Simulation summary

Within WC, MgSiO3 post-perovskite (Cmcm) (remark: doubtful) is found to have a mh* (harmonic average over directions) of 1.232 m_0.
Within PBEsol+U+SOC, cubic NaGdRuH6 (sodium gadolinium ruthenium hydride) (No. 216) (remark: doubtful) is found to have a mh* (harmonic average over directions) of 5.763 m_0.
Within PBEsol, 3C-silicon carbide (under biaxial strain of +2% in the (111) plane, other dimensions fixed) is found to have a mh* (harmonic average over directions) of 0.504 m_0, an energy relative to the unstrained structure of 14.53 meV per atom and an average in-plane stress (tensile positive) of 11.07 GPa. As measured, unstrained SiC (3C, F-43m) has a hole mass of 0.45 m_e.
Within AK13, monoclinic SeOI2 (No. 11) (in the unit cell of SOI2) is found to have a mh* (harmonic average over directions) of 0.541 m_0.
Within SCAN+rVV10, rhombohedral Pb4CdS3Se2 (No. 160) is found to have a mh* (harmonic average over directions) of 0.243 m_0.
orthorhombic Mg8SeTe7 (No. 25) (+4.5% strain applied along the [010] axis) was studied in SCAN, where its mh* (harmonic average over directions) equals 0.476 m_0, its energy relative to the unstrained structure equals 7.364 meV per atom and its longitudinal stress in uniaxial tension (+) or compression (−) equals 1.610 GPa.
triclinic AlGaP2Te4Se4 (No. 1) (-0.5% strain applied along the [100] axis) was studied in r2SCAN (remark: doubtful), where its mh* (harmonic average over directions) equals 0.512 m_0.
Within TASK, CI4 (I-42m) is found to have a mh* (harmonic average over directions) of 1.470 m_0.
hexagonal InAl3Se4 (indium aluminum selenide) (No. 186) was studied in LDA, where its mh* (harmonic average over directions) equals 0.375 m_0.
Within r2SCAN+D3(BJ), α-nitrogen (N) (remark: doubtful: the pseudopotential, basis or grid may have caused an error) is found to have a mh* (harmonic average over directions) of 7.480 m_0.
cubic Ba4Al6O12Te (No. 217) (in the unit cell of Sr4Al6O12Te) was studied in HSE06 (remark: doubtful), where its mh* (harmonic average over directions) equals 2.189 m_0.
Within LAK, trigonal Al6AsN5 (No. 157) (remark: doubtful) is found to have a mh* (harmonic average over directions) of 1.834 m_0.
Within LDA, tetragonal Mg5S4Te (No. 119) is found to have a mh* (harmonic average over directions) of 0.599 m_0, an arithmetic mean of the Voigt and Reuss shear moduli of 16.35 GPa, a Hill-averaged Young's modulus of 44.66 GPa, a c11 of 86.49 GPa and a c12 of 35.11 GPa.
Within HLE16, monoclinic CaCd2S3 (calcium cadmium sulfide) (No. 12) (in the unit cell of CaMg2S3) is found to have a mh* (harmonic average over directions) of 0.626 m_0.
monoclinic Au2Al2S3Te (No. 5) was studied in MGGAC, where its mh* (harmonic average over directions) equals 0.653 m_0.
orthorhombic K4Au2PBi (No. 38) (+2% strain along [100], no Poisson relaxation) was studied in PBEsol (remark: doubtful), where its mh* (harmonic average over directions) equals 1.083 m_0.
Within LDA, Na2CdGeO4 (I-4) is found to have a mh* (harmonic average over directions) of 2.774 m_0.
rhombohedral In2Ga3PAs4 (No. 160) was studied in r2SCAN, where its mh* (harmonic average over directions) equals 0.108 m_0.
rhombohedral silver orthotellurate (Ag6TeO6) (No. 148) was studied in r2SCAN, where its mh* (harmonic average over directions) equals 1.426 m_0.
A nanosheet of monoclinic W2S3Te (No. 12) (number of layers: 2) was studied in rev-vdW-DF2, where its mh* (harmonic average over directions) equals 0.782 m_0.
Within SCAN+rVV10, monoclinic Fr2Rb2Cu3AgTe4 (No. 8) is found to have a mh* (harmonic average over directions) of 0.161 m_0.
Within r2SCAN+D3(BJ)-ATM, tetragonal Rb5KSOTe (No. 99) (remark: doubtful) is found to have a mh* (harmonic average over directions) of 2.525 m_0.
Within r2SCAN+rVV10, monoclinic C2H8CdN2O4Te2 (No. 14) (under an applied pressure of 8 GPa) is found to have a mh* (harmonic average over directions) of 1.367 m_0.
Within r2SCAN, In2Al3As4Sb (I-4m2) is found to have a mh* (harmonic average over directions) of 0.181 m_0.
orthorhombic cobalt phosphosulfide (CoPS) (No. 29) was studied in mBJ (remark: doubtful), where its mh* (harmonic average over directions) equals 0.492 m_0.
Ba2Sb2O5 (P21/c) was studied in LDA (remark: doubtful), where its mh* (harmonic average over directions) equals 1.421 m_0.
BaTiSe3 (P3m1) was studied in PBEsol, where its mh* (harmonic average over directions) equals 0.817 m_0, its arithmetic mean of the Voigt and Reuss shear moduli equals 20.22 GPa, its Hill-averaged Young's modulus equals 54.10 GPa, its c11 equals 82.68 GPa and its c12 equals 51.37 GPa.
Within r2SCAN, monoclinic Ag3LaGa2O6 (silver lanthanum gallium oxide) (No. 12) (+2% strain applied along the [100] axis) is found to have a mh* (harmonic average over directions) of 1.365 m_0, an energy relative to the unstrained structure of 2.538 meV per atom and a longitudinal stress in uniaxial tension (+) or compression (−) of 2.906 GPa.
Within PBEsol, K2ScSbTe2S2 (P2/m) is found to have a mh* (harmonic average over directions) of 0.377 m_0, an arithmetic mean of the Voigt and Reuss shear moduli of 21.81 GPa, a Hill-averaged Young's modulus of 54.28 GPa, a maximum phonon frequency at Γ (simulation cell) of 251.8 cm-1, a Poisson's ratio from the Hill-averaged bulk and shear moduli of 0.244 and a longitudinal sound speed in the polycrystalline material of 3.993 km/s.
Within LDA+SOC, tetragonal Li2PdH4 (lithium palladium hydride) (No. 139) is found to have a mh* (harmonic average over directions) of 1.215 m_0.
CSe2 (P42/mnm) (at 6 GPa) was studied in HLE17 (remark: doubtful), where its mh* (harmonic average over directions) equals 0.545 m_0.
Cs2GeClBr3 (Immm) (-3% biaxial strain in the (001) plane) was studied in vdW-DF-C09, where its mh* (harmonic average over directions) equals 0.148 m_0.